- AlCuMn₂ (Pmmm, No. 47): DFT (LDA) (remark: another spin order may be lower) net moment per formula unit 4.40 μB
- Ga₃Sr₈ (P1̄, No. 2): DFT (r2SCAN) net moment per formula unit 0.00 μB